Calculated properties

Compound; Symmetry; Functional; Result
tetradymite (Bi2Te2S); R-3m; vdW-DF-C09; "unit cell volume (hexagonal axes) 461.1 Å³; number of formula units Z 3"
cubic ZnTe; -; GGA-PBEsol; unit cell volume (Z = 4) 223.2 Å³
hexagonal LuNi3Cu2; P6/mmm; GGA-PBEsol; "unit cell volume (Z = 1) 78.89 Å³; volume per atom 13.15 Å³"
PbCaTi2O6; I-42m; GGA-PBE; "unit cell volume 240.2 Å³; number of formula units Z 2; volume per atom 12.01 Å³"
trigonal HgCdS2; P3m1; Stillinger-Weber (force field); "unit cell volume 99.94 Å³; number of formula units Z 1"
defect chalcopyrite CdAl2S4; I-4; DFT-LDA; unit cell volume (14 atoms) 298.8 Å³
hexagonal B3N2P; P-6m2; rev-vdW-DF2; "unit cell volume (12 atoms) 136.7 Å³; volume per atom 11.39 Å³"
orthorhombic Ag2NiF5; Pbam; r2SCAN+U; "unit cell volume 193.1 Å³; number of atoms in the cell 16"
CaBe2Ge2-type SrPd2Sb2; -; r²SCAN; "unit cell volume (10 atoms) 234.7 Å³; volume per atom 23.47 Å³"
monoclinic MgYPd4Sn2; C2/m; r²SCAN; "unit cell volume 290.4 Å³; number of formula units Z 2; volume per atom 18.15 Å³"
monoclinic ScAgSe2; C2/m; HSE; unit cell volume (Z = 4) 381.8 Å³
monoclinic TlCu(SO4)(OH); P21/m; r2SCAN+rVV10; unit cell volume (Z = 2) 225.4 Å³
cryolite (Na3AlF6); -; r²SCAN; "unit cell volume (Z = 2) 230.6 Å³; volume per atom 11.53 Å³"
Ba13Ir2Zn4; Immm; r²SCAN; "unit cell volume 1764 Å³; number of atoms in the cell 38"
triclinic KMo3O6; P-1; r²SCAN; "unit cell volume (20 atoms) 288.8 Å³; volume per atom 14.44 Å³"
diamond-cubic Ge; -; r2SCAN+rVV10; unit cell volume (8 atoms) 180.7 Å³